First-principles data

| compound | space group | method | calculated energy gap [eV] |
|---|---|---|---|
| GdRbSeS | R3m, rhombohedral | HSE06 hybrid DFT | 2.88 |